First-principles data

[PET-MAD-S 1.6+D3(BJ) (machine-learned potential)] ordered MoS₁.₇₅Se₀.₂₅ (space group #6): unit cell volume = 218.8 Å³, number of atoms in the cell = 12, volume per atom = 18.23 Å³
[r2SCAN+rVV10] HfSn2GeO8 (space group Cmmm): unit cell volume (Z = 2) = 274.0 Å³, volume per atom = 11.41 Å³